{"formula": "orthorhombic BeZn₃O₄", "sg": "#31", "xc": "DFT-r2SCAN", "highest longitudinal piezoelectric constant e [C m⁻²]": 1.10, "highest longitudinal piezoelectric charge constant d [pC/N]": 6.8, "maximum piezoelectric strain constant in shear [pC/N]": 10.1, "abs(d_h) [pC/N]": 0.5, "piezoelectric voltage constant g_33 maximized over crystal orientation [mV m/N]": 74.4, "highest thickness coupling coefficient k_t² [%]": 5.1}
{"formula": "orthorhombic WZr₃N₆", "sg": "#36", "xc": "DFT-r2SCAN", "highest longitudinal piezoelectric constant e [C m⁻²]": 0.70, "highest longitudinal piezoelectric charge constant d [pC/N]": 2.1, "maximum piezoelectric strain constant in shear [pC/N]": 4.6, "abs(d_h) [pC/N]": 0.0, "piezoelectric voltage constant g_33 maximized over crystal orientation [mV m/N]": 8.4, "highest thickness coupling coefficient k_t² [%]": 0.4}